Simulation summary

Q: What does r²SCAN give for monoclinic SrCa2(TeO3)3 [P2_1]?
A: The largest linear electro-optic coefficient is 3.24 pm/V, the max. electro-optic FOM (n³r) is 19.2 pm/V and the max. EO figure of merit n³r/ε_r (ε_r parallel to the field) is 1.88 pm/V.

Q: What does r²SCAN give for orthorhombic ScMoGa [Imma]?
A: The bulk modulus B_0 is 136 GPa.

Q: What does r²SCAN give for monoclinic Ti2MoC2 [C2/m]?
A: The calculated energy band gap is 0.00 eV.

Task: estimate the r²SCAN+rVV10 result for tetragonal Cs2NbI2Br4 [I4/mmm].
Answer: effective DOS N_v (T = 300 K) 2.5e+19 cm^-3, energy separation to the next valence band of the same spin 1.77 eV and energy offset to the valence-band maximum of the other spin channel 1.28 eV

Task: estimate the r²SCAN+rVV10 result for tetragonal InGaSb2 (100) [zincblende (110)] with a trigonal Co2AlSi2 (01-11) overlayer (remark: this method failed a lab check: work of separation).
Answer: ideal work of separation (W_sep) 1.35 J/m^2

Q: What does PBEsol+DMFT give for orthorhombic RuRhNiAg [Cmm2]?
A: The largest long-lived d-shell local moment in the paramagnetic state is 0.366 Bohr magnetons, the largest instantaneous d-shell moment m_inst is 1.611 Bohr magnetons and the quasiparticle mass enhancement factor m*/m_b is 1.561.

Q: What does r²SCAN give for cubic Ni2PdSe4 [Fd-3m]?
A: The 11 component of the elastic stiffness tensor in Voigt notation is 125 GPa, the 12 component of the elastic stiffness tensor in Voigt notation is 86.4 GPa and the 44 component of the elastic stiffness tensor in Voigt notation is 27.5 GPa.

Q: What does r²SCAN shifted to the HSE06 gap give for KTl2ZnF5 [Immm]?
A: The direct absorption onset at α = 1 μm⁻¹ is 4.58 eV, the calculated onset–gap separation (E_onset − E_gap) is 0.14 eV, the direct absorption onset at α = 10 μm⁻¹ is 4.85 eV, the direct-transition absorption coefficient α(589 nm) is 0.00 per μm and the photovoltaic efficiency limit of a 0.5 μm film from direct optical transitions is 0.0 %.